Computed values

Within r2SCAN+rVV10, C20H20S2 in P-1 is found to have a unit-cell volume of 392.7 Å³ and a number of atoms in the cell of 42.

CrCo2In in I4/mmm was studied in SevenNet-0 (machine-learned potential), where its unit-cell volume equals 106.7 Å³ and its number of atoms in the cell equals 8.

BiCuTe2 in P3m1 was studied in r2SCAN+rVV10, where its unit-cell volume (4 atoms) equals 116.4 Å³ and its volume per atom equals 29.11 Å³.

Mg10SeSTe8 in C222, No. 21 was studied in r2SCAN, where its unit-cell volume (40 atoms) equals 1264 Å³.

Li5Fe3O8 in F222, No. 22 was studied in r2SCAN+U, where its unit-cell volume equals 553.6 Å³ and its number of formula units Z equals 4.

ZrTiVS6 in Cm, No. 8 was studied in HSE06+D3(BJ), where its unit-cell volume (Z = 2) equals 338.8 Å³.

Ga2AlB3 in P21/m, No. 11 was studied in r2SCAN, where its unit-cell volume (72 atoms) equals 865.4 Å³.

ScTi2 in P6/mmm, No. 191 was studied in r2SCAN, where its unit-cell volume (Z = 1) equals 58.35 Å³.

Within LDA, Rb2ZnCl4 in I4/mmm, No. 139 is found to have a unit-cell volume (Z = 2) of 361.2 Å³.

Sc2PbSb in Cmcm was studied in r2SCAN+SOC, where its unit-cell volume (16 atoms) equals 404.4 Å³.

Pd2Ni2GeSi in P4mm, No. 99 was studied in MACE-MPA-0 (machine-learned potential), where its unit-cell volume equals 80.38 Å³ and its number of formula units Z equals 1.

Within r2SCAN, wurtzite-derived Mg2SbN3 is found to have a unit-cell volume of 324.0 Å³, a number of formula units Z of 4 and a volume per atom of 13.50 Å³.